Computed values

Sc₂Mn₃RhSi₄ (P4̄m2) / r2SCAN / 450 nm reflectance 50 % / 550 nm reflectance 49 % / 633 nm reflectance 53 % / 650 nm reflectance 53 %
IrBi₄ (I4₁/a) / r2SCAN+rVV10 / 450 nm reflectance 56 % / 550 nm reflectance 53 % / 633 nm reflectance 56 % / 650 nm reflectance 56 %
AsTe₂ (P3̄m1) / r2SCAN+rVV10 / 450 nm reflectance 88 % / 550 nm reflectance 89 % / 633 nm reflectance 89 % / 650 nm reflectance 89 %
Mg₂InSb₂ (P3̄m1) / r2SCAN+rVV10 / 450 nm reflectance 56 % / 550 nm reflectance 49 % / 633 nm reflectance 40 % / 650 nm reflectance 39 %
bilayer lanthanum nickelate (Cmcm) / r2SCAN+U / 450 nm reflectance 13 % / 550 nm reflectance 10 % / 633 nm reflectance 11 % / 650 nm reflectance 11 %
MgNiBi (P4/nmm) / r2SCAN / 450 nm reflectance 44 % / 550 nm reflectance 39 % / 633 nm reflectance 37 % / 650 nm reflectance 36 %
Ir₄Zn₂InSn (P4/mmm) / r2SCAN / 450 nm reflectance 46 % / 550 nm reflectance 51 % / 633 nm reflectance 49 % / 650 nm reflectance 49 %
CaY₄Au₅ (P4/mmm) / r2SCAN / 450 nm reflectance 28 % / 550 nm reflectance 41 % / 633 nm reflectance 58 % / 650 nm reflectance 61 %
Sr2ZnIn (P4/mmm) / r2SCAN / 450 nm reflectance 65 % / 550 nm reflectance 59 % / 633 nm reflectance 60 % / 650 nm reflectance 59 %
La3RuPt2Sn3 (P-62m) / r2SCAN / 450 nm reflectance 45 % / 550 nm reflectance 45 % / 633 nm reflectance 51 % / 650 nm reflectance 52 %
Sc3Hf2TiN6 (C2/m) / r2SCAN / 450 nm reflectance 14 % / 550 nm reflectance 43 % / 633 nm reflectance 72 % / 650 nm reflectance 74 %
Y₅CS₄ (I4/mmm) / r2SCAN / 450 nm reflectance 17 % / 550 nm reflectance 31 % / 633 nm reflectance 34 % / 650 nm reflectance 36 %
PtInTeO₆ (P4₂nm) / r2SCAN / 450 nm reflectance 19 % / 550 nm reflectance 17 % / 633 nm reflectance 17 % / 650 nm reflectance 16 %
Yb₃Ge₅ (P6̄2m) / r2SCAN / 450 nm reflectance 53 % / 550 nm reflectance 59 % / 633 nm reflectance 49 % / 650 nm reflectance 48 %
Ca₂Pt₂In (Immm) / r2SCAN / 450 nm reflectance 36 % / 550 nm reflectance 52 % / 633 nm reflectance 52 % / 650 nm reflectance 53 %
Ba₂Ag₃In₄Ga (P4̄m2) / r2SCAN / 450 nm reflectance 49 % / 550 nm reflectance 59 % / 633 nm reflectance 67 % / 650 nm reflectance 67 %
Ag₄In₅Ga (C2/m) / r2SCAN / 450 nm reflectance 81 % / 550 nm reflectance 83 % / 633 nm reflectance 83 % / 650 nm reflectance 84 %
CuIn₅ (I4/mcm) / r2SCAN / 450 nm reflectance 86 % / 550 nm reflectance 86 % / 633 nm reflectance 86 % / 650 nm reflectance 86 %
Sc₄Pd₁₅In (P4/mmm) / r2SCAN / 450 nm reflectance 69 % / 550 nm reflectance 60 % / 633 nm reflectance 52 % / 650 nm reflectance 51 %
Hf₂TlC MAX phase / r2SCAN / 450 nm reflectance 48 % / 550 nm reflectance 53 % / 633 nm reflectance 52 % / 650 nm reflectance 52 %
BaCuIn (Pnma) / r2SCAN / 450 nm reflectance 56 % / 550 nm reflectance 53 % / 633 nm reflectance 55 % / 650 nm reflectance 56 %
CaEuTe₂ (R3̄m) / r2SCAN+rVV10 / 450 nm reflectance 27 % / 550 nm reflectance 22 % / 633 nm reflectance 20 % / 650 nm reflectance 20 %
Ca2Pt3Al9 (Cmcm) / r2SCAN / 450 nm reflectance 55 % / 550 nm reflectance 53 % / 633 nm reflectance 52 % / 650 nm reflectance 52 %
La₂YTe₄ (Imma) / r2SCAN+rVV10 / 450 nm reflectance 28 % / 550 nm reflectance 30 % / 633 nm reflectance 25 % / 650 nm reflectance 24 %
ScZrCu₂ (P4/mmm) / r2SCAN / 450 nm reflectance 34 % / 550 nm reflectance 46 % / 633 nm reflectance 51 % / 650 nm reflectance 52 %
Sr2Y2Bi2P (I4/mmm) / r2SCAN+rVV10 / 450 nm reflectance 42 % / 550 nm reflectance 35 % / 633 nm reflectance 34 % / 650 nm reflectance 34 %
Zr6IrAs2 (P-62m) / r2SCAN / 450 nm reflectance 53 % / 550 nm reflectance 55 % / 633 nm reflectance 57 % / 650 nm reflectance 59 %
Ag₂CuAlTe₄ (I4̄) / r2SCAN+rVV10 / 450 nm reflectance 17 % / 550 nm reflectance 6 % / 633 nm reflectance 7 % / 650 nm reflectance 13 %
Hf₃Zr₂NbN₆ (C2/m) / r2SCAN / 450 nm reflectance 73 % / 550 nm reflectance 82 % / 633 nm reflectance 85 % / 650 nm reflectance 85 %
YTaFe4 (F-43m) / r2SCAN / 450 nm reflectance 56 % / 550 nm reflectance 58 % / 633 nm reflectance 60 % / 650 nm reflectance 60 %
La₂Pd₃AlSn₄ (P4̄m2) / r2SCAN / 450 nm reflectance 49 % / 550 nm reflectance 51 % / 633 nm reflectance 52 % / 650 nm reflectance 52 %
TbCo₂B₂ (I4/mmm) / r2SCAN / 450 nm reflectance 41 % / 550 nm reflectance 49 % / 633 nm reflectance 50 % / 650 nm reflectance 51 %